formula; symmetry; functional; result
MoZn7; #225; PET-OMat-S (machine-learned potential); "cell volume 479.2 Å³; number of atoms in the cell 32"
CsLa3SnTe3; #11; r2SCAN meta-GGA; cell volume (Z = 2) 634.6 Å³
RuB2; #59; DFT (PBEsol); "cell volume (6 atoms) 53.05 Å³; volume per atom 8.841 Å³"
Pb2BiTaO6; #123; DFT (PBEsol); cell volume (10 atoms) 152.7 Å³
YRu2Ge3; Cmcm; r2SCAN meta-GGA; "cell volume (24 atoms) 424.1 Å³; volume per atom 17.67 Å³"
Sc4Se3Te3; #10; PET-OMAD-S+D3(BJ) (machine-learned potential); "cell volume 242.6 Å³; number of formula units Z 1"
NaBeSb; P-6m2; DFT (PBEsol); cell volume (Z = 1) 69.77 Å³
CoSnO3; #155; SevenNet-l3i5 (machine-learned potential); "cell volume (hexagonal axes, 30 atoms) 354.6 Å³; volume per atom 11.82 Å³"
Zr2GaN; #166; DFT (PBEsol); "cell volume (hexagonal axes) 188.6 Å³; number of formula units Z 3"
Zr2PbGeS6Se2; #8; r2SCAN+rVV10; "cell volume 569.2 Å³; number of atoms in the cell 24"
CsVI6; #12; DFT (PBEsol); cell volume (Z = 2) 650.2 Å³
TiNb2O5; #2; r2SCAN+U; "cell volume 376.6 Å³; number of atoms in the cell 32"
(H3O)K2(HSO4)(SO4)·H2O; #1; r2SCAN meta-GGA; "cell volume 282.2 Å³; number of formula units Z 1; volume per atom 14.11 Å³"
Fe2(NH3)2S3; #5; r2SCAN meta-GGA; cell volume (Z = 2) 387.4 Å³
InSbNb2O8; #5; HSE06 hybrid DFT; "cell volume 290.2 Å³; number of atoms in the cell 24"
CoNi4Be5; #166; r2SCAN meta-GGA; "cell volume (hexagonal axes) 258.0 Å³; number of atoms in the cell 30; volume per atom 8.600 Å³"